First-principles data

Pb2SnS2Te (space group I4mm) was studied in PBE, where its volume of the conventional unit cell equals 368.6 Å³ and its number of formula units Z equals 2.
ordered Ta0.25Nb0.75Ru3 (space group Im-3m) was studied in r2SCAN, where its volume of the unit cell (32 atoms) equals 464.2 Å³ and its volume per atom equals 14.50 Å³.
TiSe2 (space group P42/mnm) was studied in LDA+U, where its volume of the unit cell equals 132.4 Å³ and its number of formula units Z equals 2.
Mg2In2S3Te2 (space group P-3m1) was studied in rev-vdW-DF2, where its cell volume (9 atoms) equals 236.4 Å³.